Simulation summary

1T-NbSe2 (space group P-3m1) / vdW-DF-cx / unit cell volume (Z = 1): 63.52 Å³ / volume per atom: 21.17 Å³
Ni1 O5 Sc2 (space group C2/c, no. 15) / r²SCAN+U / unit cell volume: 341.8 Å³ / number of formula units Z: 4 / volume per atom: 10.68 Å³